Calculated properties

At the r2SCAN level, ZnKP in P2_13 shows a unit cell volume of 286.1 Å³, a number of atoms in the cell of 12 and a volume per atom of 23.84 Å³.
According to PBEsol, FeIn2BiO6 in R3 (remark: not the ground state) has a volume of the unit cell (hexagonal axes) of 386.4 Å³ and a number of atoms in the cell of 30.
According to r2SCAN, Pt6CaNa2CsB2 in P6/mmm has a cell volume V (12 atoms) of 219.1 Å³ and a volume per atom of 18.26 Å³.
At the HSE06 level, RbScMnCl6 in P312 shows a unit cell volume (9 atoms) of 276.9 Å³ and a volume per atom of 30.76 Å³.
At the r²SCAN+rVV10 level, Na2Sc2ThTe6 in C2/m shows a unit cell volume of 707.7 Å³ and a number of atoms in the cell of 22.
According to r2SCAN, Ta5Ti5Si6 in Amm2 has a unit cell volume of 491.2 Å³, a number of formula units Z of 2 and a volume per atom of 15.35 Å³.
According to r2SCAN, CoVNb2P2 in Pmc2_1 has a unit cell volume (Z = 2) of 159.6 Å³.
According to PBEsol, PtHf3 in Pm-3n has a cell volume V of 151.2 Å³ and a number of formula units Z of 2.
At the r2SCAN level, RhNiLaSbAs in P4/nmm shows a unit cell volume (10 atoms) of 193.5 Å³.
At the LDA level, Al4BNP4 in R3m shows a unit cell volume (hexagonal axes, 30 atoms) of 482.1 Å³.
According to r2SCAN, Pb2RuCaO6 in P2_1/c has a unit cell volume (20 atoms) of 274.3 Å³.
According to vdW-DF2, P in Im-3m has a cell volume V (2 atoms) of 35.47 Å³.